CaCoF<sub>6</sub> [R-3, rhombohedral]
functional: Boltzmann equation in r²SCAN+U+rVV10
remark: without scattering by spins
minimum over directions of the lattice thermal conductivity κ<sub>l</sub> at room temperature from Boltzmann transport using r2SCAN with a Hubbard U correction: 1.61 W/(m·K)
κ<sub>L</sub>,max/κ<sub>L</sub>,min at room temperature from the r²SCAN+U phonon BTE: 1.40
orientation-averaged phonon thermal conductivity at room temperature from r²SCAN+U Boltzmann transport calculations: 1.82 W/(m·K)
average lattice thermal conductivity at room temperature for a grain size of 20 nm (r2SCAN+U+rVV10): 1.32 W/(m·K)